Computed values

r²SCAN predicts that BaCuH3 (I4/mcm) has a calculated density of 5.51 g/cc, an atomization energy per atom of 2.95 eV per atom and a total density of states (TDOS) at E_F of 0.049 per eV per atom.
DFT-LDA gives S8V3Zr (P-3m1) a calculated density of 4.19 g/cc and a total density of states (TDOS) at E_F of 0.74 per eV per atom.
r²SCAN predicts that GeLaRhSi (Cmcm) has a calculated density of 7.14 g/cc, an energy above the convex hull of competing phases of -8 meV atom⁻¹, an atomization energy per atom of 5.48 eV per atom and a total density of states (TDOS) at E_F of 0.44 per eV per atom.
r²SCAN gives B2Ni2Sc (C2/c) a calculated density of 5.56 g/cc, an energy above the convex hull of competing phases of 50 meV atom⁻¹, an atomization energy per atom of 5.72 eV per atom and a total density of states (TDOS) at E_F of 0.53 per eV per atom.
GGA-PBE gives BeCeSi (P6_3/mmc) a calculated density of 5.32 g/cc, an energy above the convex hull of competing phases of -72 meV atom⁻¹, an atomization energy per atom of 4.76 eV per atom and a total density of states (TDOS) at E_F of 1.32 per eV per atom.
GGA-PBE predicts that Au2O2Sr (I4_1/amd) has a calculated density of 9.35 g/cc, an energy above the convex hull of competing phases of 144 meV atom⁻¹ and an atomization energy per atom of 3.89 eV per atom.
r²SCAN gives CuMoO4-III (P-1) a calculated density of 5.56 g/cc, an energy above the convex hull of competing phases of -7 meV atom⁻¹ and an atomization energy per atom of 5.13 eV per atom.
r²SCAN predicts that Ge2LaPdZn4 (P4/mmm) has a calculated density of 7.30 g/cc, an energy above the convex hull of competing phases of 24 meV atom⁻¹, an atomization energy per atom of 3.19 eV per atom and a total density of states (TDOS) at E_F of 0.27 per eV per atom.
r2SCAN+rVV10 predicts that GaNaS2 (I222) has a calculated density of 2.47 g/cc and an atomization energy per atom of 3.60 eV per atom.
r2SCAN+rVV10 predicts that sodium azide (NaN3) (I4/mcm) has a calculated density of 2.23 g/cc, an energy above the convex hull of competing phases of 12 meV atom⁻¹ and an atomization energy per atom of 4.04 eV per atom. In the lab, NaN3 (hexagonal, R-3m) shows a density of 1.846 g/cm³ (293 K).
r2SCAN+U predicts that Al2F9Mo (P-3m1) has a calculated density of 3.32 g/cc and an energy above the convex hull of competing phases of 32 meV atom⁻¹.
r²SCAN predicts that LuOs (Fm-3m) (no spin) has a calculated density of 14.26 g/cc, an atomization energy per atom of 5.45 eV per atom and a total density of states (TDOS) at E_F of 2.05 per eV per atom.
GGA-PBE gives Ba2Be3O4Te (P63/mmc) a calculated density of 4.04 g/cc, an energy above the convex hull of competing phases of 77 meV atom⁻¹ and an atomization energy per atom of 5.44 eV per atom.
r²SCAN predicts that RbYO2 (R-3m) has a calculated density of 5.02 g/cc, an energy above the convex hull of competing phases of -115 meV atom⁻¹ and an atomization energy per atom of 5.59 eV per atom.
r2SCAN+rVV10 gives AgRbS (P-6m2) a calculated density of 4.72 g/cc, an energy above the convex hull of competing phases of 9 meV atom⁻¹ and an atomization energy per atom of 3.13 eV per atom.
r²SCAN gives AgNa7 (Fm-3m) a calculated density of 1.76 g/cc, an energy above the convex hull of competing phases of 84 meV atom⁻¹ and a total density of states (TDOS) at E_F of 0.42 per eV per atom.
r²SCAN gives Rb2AgF4 (Cmce) a calculated density of 4.38 g/cc, an energy above the convex hull of competing phases of -3 meV atom⁻¹ and an atomization energy per atom of 3.43 eV per atom.
r2SCAN+rVV10 gives Ba2PdTe (R-3m) a calculated density of 5.50 g/cc, an energy above the convex hull of competing phases of 131 meV atom⁻¹ and an atomization energy per atom of 4.06 eV per atom.
r2SCAN+rVV10 predicts that Br2Ca4SSn (Cccm) has a calculated density of 3.46 g/cc, an energy above the convex hull of competing phases of 82 meV atom⁻¹ and an atomization energy per atom of 3.99 eV per atom.
r2SCAN+rVV10 predicts that BiTl (Cmcm) has a calculated density of 10.20 g/cc, an energy above the convex hull of competing phases of 79 meV atom⁻¹, an atomization energy per atom of 2.39 eV per atom and a total density of states (TDOS) at E_F of 0.47 per eV per atom.
GGA-PBEsol gives Ba2NiS6V (P-3m1) a calculated density of 4.68 g/cc and a total density of states (TDOS) at E_F of 0.49 per eV per atom.
r²SCAN predicts that LaThZn2 (P4/mmm) has a calculated density of 8.20 g/cc, an atomization energy per atom of 3.46 eV per atom and a total density of states (TDOS) at E_F of 0.923 per eV per atom.
r²SCAN predicts that BiPtZr (F-43m) has a calculated density of 11.66 g/cc, an atomization energy per atom of 5.18 eV per atom and a total density of states (TDOS) at E_F of 1.209 per eV per atom.
r²SCAN gives wurtzstannite copper zinc silicon selenide a calculated density of 5.27 g/cc and an atomization energy per atom of 3.49 eV per atom. As measured, Cu2ZnSiSe4 (Pmn21) has a density of 5.25 g/cm³.
r²SCAN predicts that IrLu5Sb3 (P6_3/mcm) has a calculated density of 10.96 g/cc, an energy above the convex hull of competing phases of 153 meV atom⁻¹, an atomization energy per atom of 4.98 eV per atom and a total density of states (TDOS) at E_F of 0.54 per eV per atom.
r2SCAN+D4 gives molybdenum trioxide (MoO3) (P2_1/c) a calculated density of 4.64 g/cc and an energy above the convex hull of competing phases of -39 meV atom⁻¹. Measurements on MoO3 (molybdite, Pnma) find a density of 4.71 g/cm³ (299 K, X-ray density).
rev-vdW-DF2 predicts that γ-germanium selenide (P6_3mc) has a calculated density of 5.21 g/cc and an energy above the convex hull of competing phases of 5 meV atom⁻¹. Experiment gives GeSe (orthorhombic, Pnma) a density of 5.52 g/cm³.
r²SCAN predicts that LiBiF6 (R-3) has a calculated density of 5.19 g/cc, an energy above the convex hull of competing phases of -108 meV atom⁻¹ and an atomization energy per atom of 3.50 eV per atom.
r²SCAN predicts that AsMgRh2 (Fm-3m) has a calculated density of 8.83 g/cc, an energy above the convex hull of competing phases of 191 meV atom⁻¹, an atomization energy per atom of 4.29 eV per atom and a total density of states (TDOS) at E_F of 0.38 per eV per atom.
GGA-PBE predicts that Re3B (Cmcm) has a calculated density of 18.89 g/cc, an atomization energy per atom of 7.65 eV per atom and a total density of states (TDOS) at E_F of 0.58 per eV per atom. Experimentally, it has a density of 19.36 g/cm³ (orthorhombic, theoretical density).
r²SCAN predicts that Ac4CuPd11 (I4/mmm) has a calculated density of 11.33 g/cc, an energy above the convex hull of competing phases of 57 meV atom⁻¹, an atomization energy per atom of 4.63 eV per atom and a total density of states (TDOS) at E_F of 0.20 per eV per atom.
r²SCAN predicts that Li2MoNF5 (P-1) has a calculated density of 3.10 g/cc and an atomization energy per atom of 4.57 eV per atom.